First-principles data

monoclinic V2O3F [Pc, no. 7], transition: Curie / PBE+U fit to orders, mean field / mean-field estimate of the Curie point from Jij fitted to spin-configuration energies 221 K